DFT results

formula  space group  method  result
SiWO$_5$  #6  PBEsol  unit cell volume (Z = 1) 94.46 Å³
YCuAu$_2$  #139  HSE06  unit cell volume 154.1 Å³; number of formula units Z 2
LiIn$_2$SbO$_6$  #146  r2SCAN  unit cell volume (hexagonal axes) 355.5 Å³; number of atoms in the cell 30
AgMnF6  P4/m  r²SCAN+U  unit-cell volume (8 atoms) 118.8 Å³
Li  Im-3m  PET-OMat-S (machine-learned potential)  volume of the conventional unit cell (2 atoms) 40.31 Å³; volume per atom 20.15 Å³
Li$_{13}$Ta$_4$O$_{16}$F  #87  r²SCAN+rVV10  unit cell volume 596.4 Å³; number of atoms in the cell 68
Sc$_4$Mg$_5$  #139  r2SCAN  cell volume 423.9 Å³; number of atoms in the cell 18
CaPb$_2$Te$_3$  #164  r2SCAN  volume of the conventional unit cell (Z = 1) 205.8 Å³; volume per atom 34.30 Å³